rhombohedral Ac2SeH4 [R-3m] was studied in DFT-r2SCAN, where its second-order elastic constant C13 equals 27.87 GPa, its second-order elastic constant C33 equals 120.6 GPa, its second-order elastic constant C44 equals 29.50 GPa, its Poisson's ratio (Voigt–Reuss–Hill average) equals 0.242, its polycrystalline P-wave velocity equals 4.012 km/s and its transverse sound velocity vt of the polycrystalline aggregate equals 2.340 km/s.

tetragonal Nb2CuLaO7Br [P4/mmm] was studied in DFT-r2SCAN, where its E_form equals -2.70 eV atom⁻¹.

Within r2SCAN+rVV10, C16H16N2O4Se [C2/c] is found to have a mean Bader basin volume V_Bader of C of 9.4 Å^3, a mean Bader basin volume V_Bader of H of 5.6 Å^3, a mean Bader basin volume V_Bader of O of 17.9 Å^3, a mean Bader basin volume V_Bader of N of 13.9 Å^3 and a mean Bader basin volume V_Bader of Se of 27.8 Å^3.

tetragonal MnZn3S4 [I-42m] was studied in r2SCAN+rVV10, where its shear modulus equals 29 GPa and its elastic modulus (E) equals 77 GPa.

taaffeite (Al8BeMg3O16) was studied in DFT-HSE06, where its computed direct band gap equals 7.35 eV and its computed band gap in the presence of spin-orbit coupling equals 7.34 eV.

orthorhombic GaPd3Y4 [Pmm2] was studied in DFT-r2SCAN, where its EFG Vzz (Ga) equals 5.46 ×10²¹ V/m², its EFG asymmetry (Ga) equals 0.29, its Ga NQCC (absolute value) equals 22.6 MHz and its highest pure quadrupole resonance frequency of gallium equals 11.5 MHz.

A Hg vacancy (V_Hg) in rhombohedral CdHgSeS [R3m] (in the growth environment that most promotes this defect) was studied in r2SCAN+rVV10 with HSE06 band edges (remark: further charges may be stable), where its formation energy at the VBM for charge state +2 equals 1.17 eV, its formation energy at the VBM for charge state 0 equals 1.41 eV and its formation energy at the VBM for charge state -2 equals 2.11 eV.

Within DFT-r2SCAN, hexagonal In3AgRh2Mg3 [P-62m] is found to have a ħω_p (intraband, unscreened) of 4.60 eV, a lowest unscreened intraband plasma energy over electric-field directions of 4.03 eV, a position of the lowest plasmon resonance of 11.83 eV, a plasmonic figure of merit −ε′/ε″ at 633 nm of 0.18, a solar absorptance at zero transmittance of 38 % and a visible transmittance T_vis at a film thickness of 10 nm of 32 %.